Simulation summary

We ran r²SCAN on SnSrO3 (space group C2/m, monoclinic) and found that its mean distance from the Sr site to its 6 nearest neighbours is 2.535 Å.